Q: What does r²SCAN+rVV10 give for monolayer PtS2 on TaSe2?
A: The unrelaxed work of separation is 0.315 J/m², the spacing is 3.12 Å, the work function of the contact is 5.62 eV and the change of vacuum level on adding the sheet is -0.00771 eV.

Task: estimate the r²SCAN+rVV10 result for ML α-In2Se3 (tetrahedral In down) on a ZrTe2 electrode.
Answer: unrelaxed work of separation 0.274 J/m², spacing 3.25 Å, work function of the contact 5.04 eV and change of vacuum level on adding the sheet 1.33 eV

Q: What does r²SCAN+rVV10 give for monolayer WS2 on Cr(100) (remark: the sheet didn't stay whole)?
A: The unrelaxed work of separation is 2.758 J/m², the spacing is 2.016 Å, the work function of the contact is 4.148 eV and the change of vacuum level on adding the sheet is 0.533 eV.

Q: What does r²SCAN+rVV10 give for ML BiOBr on a Bi (01-12) electrode?
A: The unrelaxed work of separation is 0.251 J/m², the spacing is 3.63 Å, the work function of the contact is 4.28 eV and the change of vacuum level on adding the sheet is 0.269 eV.

Q: What does r²SCAN+rVV10 give for ML SnSe on a Ti (10-11) electrode (remark: the sheet didn't stay whole)?
A: The unrelaxed work of separation is 4.26 J/m², the work function of the contact is 4.06 eV and the change of vacuum level on adding the sheet is 0.159 eV.

Task: estimate the r²SCAN+rVV10 result for ML BiOBr on a VS2 electrode.
Answer: unrelaxed work of separation 0.252 J/m², spacing 3.24 Å and work function of the contact 5.67 eV

Task: estimate the r²SCAN+rVV10 result for ML PbI2 on a HfN (100) electrode (remark: the sheet didn't stay whole).
Answer: unrelaxed work of separation 1.627 J/m², spacing 3.013 Å, work function of the contact 2.297 eV and change of vacuum level on adding the sheet 1.872 eV

Q: What does r²SCAN+rVV10 give for ML MoTe2 on a Ti (11-20) electrode (remark: the sheet didn't stay whole)?
A: The unrelaxed work of separation is 2.599 J/m², the spacing is 2.124 Å, the work function of the contact is 3.268 eV and the change of vacuum level on adding the sheet is 1.216 eV.

Task: estimate the r²SCAN+rVV10 result for ML WSSe (Se side down) on a Sn (101) electrode.
Answer: unrelaxed work of separation 0.355 J/m², spacing 3.22 Å, work function of the contact 4.391 eV and change of vacuum level on adding the sheet 0.728 eV

Task: estimate the r²SCAN+rVV10 result for ML MoTe2 on an Al (100) electrode.
Answer: unrelaxed work of separation 0.423 J/m², spacing 3.26 Å, work function of the contact 4.40 eV and change of vacuum level on adding the sheet -0.0356 eV

Task: estimate the r²SCAN+rVV10 result for monolayer GaS on Rh(111).
Answer: unrelaxed work of separation 1.234 J/m², spacing 2.188 Å, work function of the contact 5.216 eV and change of vacuum level on adding the sheet -0.685 eV

Task: estimate the r²SCAN+rVV10 result for ML MoSe2 on a Mg (10-10) electrode.
Answer: unrelaxed work of separation 0.552 J/m², spacing 2.57 Å and work function of the contact 3.76 eV

Q: What does r²SCAN+rVV10 give for monolayer WS2 on PtTe?
A: The unrelaxed work of separation is 0.326 J/m², the spacing is 3.414 Å, the work function of the contact is 4.783 eV and the change of vacuum level on adding the sheet is 0.071 eV.

Task: estimate the r²SCAN+rVV10 result for ML GeS on an AuIn2 (111) electrode.
Answer: unrelaxed work of separation 0.563 J/m², spacing 2.629 Å, work function of the contact 4.216 eV and change of vacuum level on adding the sheet -0.072 eV

Task: estimate the r²SCAN+rVV10 result for ML MoSSe (Se side down) on a ZrN (100) electrode.
Answer: unrelaxed work of separation 1.03 J/m², spacing 3.00 Å, work function of the contact 2.16 eV and change of vacuum level on adding the sheet 2.53 eV

Task: estimate the r²SCAN+rVV10 result for ML Sb2Te3 on a VSe2 electrode.
Answer: unrelaxed work of separation 0.290 J/m², spacing 3.42 Å, work function of the contact 5.227 eV and change of vacuum level on adding the sheet -0.366 eV